First-principles data

Calculations on Sc3Pd2Al3 [P-62m] with r²SCAN yield a volume of the conventional unit cell (Z = 1) of 147.8 Å³. With r2SCAN+D3(BJ)-ATM, we obtain for LuInV2O8 [I-4] a volume of the conventional unit cell (Z = 2) of 265.4 Å³ and a volume per atom of 11.06 Å³. With r²SCAN, we obtain for MnZn4Ga8 [Immm, orthorhombic] a volume of the conventional unit cell of 418.7 Å³, a number of formula units Z of 2 and a volume per atom of 16.10 Å³. With HSEsol, we obtain for Hf3SnO8 [P-1, triclinic] a volume of the conventional unit cell of 272.6 Å³ and a number of atoms in the cell of 24. With LDA, we obtain for Cu2ThSb2 [P-3m1, trigonal] a volume of the conventional unit cell of 111.0 Å³ and a number of formula units Z of 1. With r2SCAN-L, we obtain for AlSb [Cmcm] (remark: doubtful: it relaxed to a cell whose proportions differ from the given one's by over 8%) a volume of the conventional unit cell of 198.1 Å³ and a number of formula units Z of 4. With r²SCAN, we obtain for HfZrTa4Nb6N12 [Cm] a volume of the conventional unit cell of 519.0 Å³, a number of atoms in the cell of 48 and a volume per atom of 10.81 Å³. Calculations on Al2Te3 [I41md, tetragonal] with HSE06 yield a volume of the conventional unit cell (20 atoms) of 717.6 Å³ and a volume per atom of 35.88 Å³. With r2SCAN+rVV10, we obtain for Tl2MnV2Se6 [C2/m, monoclinic] a volume of the conventional unit cell of 533.1 Å³, a number of atoms in the cell of 22 and a volume per atom of 24.23 Å³. Calculations on PbZnS2 [P-6m2, hexagonal] with rev-vdW-DF2 yield a volume of the conventional unit cell (Z = 2) of 222.6 Å³. With r2SCAN+D3(BJ), we obtain for ZrSnSe4 [C2/m] a volume of the conventional unit cell of 313.6 Å³ and a number of atoms in the cell of 12. With r²SCAN, we obtain for In3Al2Sb2As3 [Imm2, orthorhombic] a volume of the conventional unit cell (20 atoms) of 572.3 Å³ and a volume per atom of 28.61 Å³. Calculations on MgZnIn [F-43m] with PBEsol yield a volume of the conventional unit cell of 255.7 Å³, a number of formula units Z of 4 and a volume per atom of 21.31 Å³. With r²SCAN, we obtain for SrIrO4 [Pbcm, orthorhombic] a volume of the conventional unit cell of 301.2 Å³ and a number of formula units Z of 4. Calculations on CoCuPt8 [Cmmm, orthorhombic] with EAM (force field) yield a volume of the conventional unit cell of 283.4 Å³ and a number of atoms in the cell of 20. Calculations on Cs2SnF4I2 [I4/mmm, tetragonal] with PET-MAD-S 1.6+D3(BJ) (machine-learned potential) yield a volume of the conventional unit cell (Z = 2) of 511.8 Å³. Calculations on Y4SnBiS2 [P2/m, monoclinic] with r²SCAN yield a volume of the conventional unit cell of 207.8 Å³ and a number of atoms in the cell of 8. Calculations on monoclinic Gd2O3 [C2/m, monoclinic] with PBE yield a volume of the conventional unit cell of 441.6 Å³, a number of formula units Z of 6 and a volume per atom of 14.72 Å³. Calculations on Ta [Im-3m, cubic] with r²SCAN yield a volume of the conventional unit cell (2 atoms) of 36.34 Å³ and a volume per atom of 18.17 Å³. With r²SCAN, we obtain for Ta2WGeSi4 [Pmm2] a volume of the conventional unit cell (8 atoms) of 124.1 Å³. Calculations on Na5Ca2 [R-3m] with r²SCAN yield a volume of the conventional unit cell (hexagonal axes) of 843.4 Å³ and a number of atoms in the cell of 21. Calculations on Au2AgCu [P4/mmm, tetragonal] with AM05 yield a volume of the conventional unit cell (4 atoms) of 61.64 Å³. Calculations on SrPd8Zn4 [I4/mmm, tetragonal] with r²SCAN yield a volume of the conventional unit cell of 411.3 Å³, a number of formula units Z of 2 and a volume per atom of 15.82 Å³. With PBEsol, we obtain for BaPbSn2O6 [Pmm2, orthorhombic] a volume of the conventional unit cell (Z = 1) of 144.3 Å³ and a volume per atom of 14.43 Å³. With PET-MAD-S 1.6+D3(BJ) (machine-learned potential), we obtain for CdZnGe2As4 [I-4, tetragonal] a volume of the conventional unit cell of 376.6 Å³, a number of formula units Z of 2 and a volume per atom of 23.53 Å³. With r²SCAN, we obtain for BaCa2PtO5 [Immm, orthorhombic] a volume of the conventional unit cell (Z = 2) of 253.3 Å³ and a volume per atom of 14.07 Å³. Calculations on Zr4C3S [Cmmm, orthorhombic] with PBEsol yield a volume of the conventional unit cell of 222.0 Å³, a number of formula units Z of 2 and a volume per atom of 13.88 Å³. With r2SCAN+D3(BJ), we obtain for MgCd2O3 [Cmc21, orthorhombic] a volume of the conventional unit cell of 345.7 Å³ and a number of atoms in the cell of 24. Calculations on GeSi3 [Imm2, orthorhombic] with GFN1-xTB (tight binding) yield a volume of the conventional unit cell (16 atoms) of 360.9 Å³ and a volume per atom of 22.56 Å³. Calculations on SnP2O7 [P63/m, hexagonal] with HSE06 yield a volume of the conventional unit cell (Z = 6) of 835.2 Å³. Calculations on BaAg2S2 [P-3m1, trigonal] with r2SCAN+rVV10 yield a volume of the conventional unit cell of 118.2 Å³ and a number of formula units Z of 1. Calculations on double perovskite Sr2CoTeO6 with r²SCAN yield a volume of the conventional unit cell (20 atoms) of 251.0 Å³.